DFT results

Task: estimate the PBEsol, harmonic, at constant volume result for RuOsSi2 in Fm-3m (element: Ru).
Answer: isochoric heat capacity at T = 298 K from harmonic lattice dynamics (DFT-PBEsol) 88.0 J/(mol K)

Q: What does PBEsol give for β-potassium bismuth disulfide (KBiS2)?
A: The minimum optical phonon frequency ω_min at the Γ point (imaginary modes negative) is 72.39 cm-1, the average linear CTE at 300 K is 18.76 ppm/K, the CTE perpendicular to c at 300 K is 17.91 ppm/K, the linear expansion coefficient α_∥c at 300 K is 20.46 ppm/K, the overall Grueneisen parameter (T = 300 K) is 1.587 and the C_p at 300 K is 97.92 J/(mol K).